DFT results

* Be13Tb (space group Fm-3c): r2SCAN meta-GGA 5d-projected local density of states at the Fermi level per eV per terbium atom 0.58
* Sb2SnSr2 (space group P4/mbm): r2SCAN+rVV10 4d-projected local density of states at the Fermi level per eV per strontium atom 0.37, 5s-projected local density of states at the Fermi level per eV per tin atom 0.065, 5p-projected local density of states at the Fermi level per eV per tin atom 0.54, 5s-projected local density of states at the Fermi level per eV per antimony atom 0.051, 5p-projected local density of states at the Fermi level per eV per antimony atom 0.47
* PaPu2Zn6 (space group R-3m): r2SCAN meta-GGA 6d-projected local density of states at the Fermi level per eV per protactinium atom 0.41, 5f-projected local density of states at the Fermi level per eV per protactinium atom 0.65, 6d-projected local density of states at the Fermi level per eV per plutonium atom 0.30, 5f-projected local density of states at the Fermi level per eV per plutonium atom 0.63, 3d-projected local density of states at the Fermi level per eV per zinc atom 0.007
* ordered Hf0.5Zr0.5Ta2 (space group F-43m): r2SCAN meta-GGA 5d-projected local density of states at the Fermi level per eV per hafnium atom 2.09, 4d-projected local density of states at the Fermi level per eV per zirconium atom 2.02, 5d-projected local density of states at the Fermi level per eV per tantalum atom 1.43